Calculated properties

According to r²SCAN, cubic Cs2RbYF6 in Fm-3m has a field gradient Vzz (Cs) of 0.00 ×10²¹ V/m², a field gradient Vzz (Rb) of 0.00 ×10²¹ V/m², a field gradient Vzz (Y) of 0.00 ×10²¹ V/m², a field gradient Vzz (F) of -0.49 ×10²¹ V/m² and a field gradient's asymmetry (F) of 0.00.